With MACE-MPA-0 (machine-learned potential), we obtain for Ti4Ir3 in P-1 (remark: doubtful) a unit cell volume (Z = 2) of 211.5 Å³.